| compound | space group | case | theory | remark | result |
|---|---|---|---|---|---|
| VSnCu<sub>13</sub>As<sub>2</sub>S<sub>16</sub> | Cc | - | DFT-r2SCAN | - | distance to the convex hull 19 meV atom⁻¹; atomization energy per atom 3.80 eV atom⁻¹; density 4.63 g cm⁻³; spin-orbit-corrected formation energy per atom -0.420 eV atom⁻¹ |
| LaY3Ga2 | Pmc21 | - | DFT-r2SCAN | - | average Bader volume per La atom 28.0 Å³; average Bader volume per Y atom 20.9 Å³; average Bader volume per Ga atom 38.7 Å³ |
| Ca2AuSn | P4/mmm | 119Sn Mössbauer spectrum | DFT-r2SCAN | - | Sn Mössbauer shift δ (w.r.t. CaSnO<sub>3</sub> or SnO<sub>2</sub>) 2.22 mm/s; Mössbauer quadrupole splitting of tin 1.71 mm/s; V<sub>zz</sub>(Sn) -20.6 ×10²¹ V/m²; Sn quadrupolar asymmetry parameter η<sub>Q</sub> 0.00 |
| SnBi<sub>2</sub>O<sub>4</sub> | P1 | - | r²SCAN+rVV10 | - | magnetization M 0.00 μB per atom |
| Eu<sub>2</sub>As<sub>6</sub>O<sub>11</sub> | P1 | - | DFT-r2SCAN | - | average Bader volume per Eu atom 18.2 Å³; average Bader volume per As atom 17.2 Å³; average Bader volume per O atom 14.1 Å³ |
| IrMn<sub>2</sub>Br<sub>8</sub> | C2/m | - | r²SCAN+U+rVV10 | - | enthalpy of formation -0.81 eV atom⁻¹ |
| HfZrO4 | Pc | C on O's site next to La on Zr's site, an ordered alloy | DFT-HSE06 | the host may rearrange around C_O–La_Zr(+3) | total magnetic moment in charge state +3 0 μB |
| Ba2As2TeO9 | P-1 | - | DFT-r2SCAN | - | distance to the convex hull 0.0 meV atom⁻¹; atomization energy per atom 4.72 eV atom⁻¹; density 4.99 g cm⁻³; spin-orbit-corrected formation energy per atom -2.023 eV atom⁻¹ |
| ZnNiY<sub>2</sub>Si<sub>2</sub> | Pmm2 | at 2.5 GPa | r²SCAN+rVV10 | - | computed energy band gap 0.00 eV |
| CrLuPoO<sub>6</sub> | P-31c | - | r²SCAN+SOC | - | Cr orbital magnetic moment (spin quantization axis along [120]) -0.032 μB |
| Zr<sub>11</sub>Y | P6/mmm | - | DFT-r2SCAN | - | yttrium 4d density of states at the Fermi energy per eV per yttrium atom 0.64; zirconium 4d density of states at the Fermi energy per eV per zirconium atom 0.91 |
| Bi<sub>2</sub>SrSe<sub>4</sub> | Cmcm | - | DFT-HSE06 | - | computed energy band gap 1.19 eV |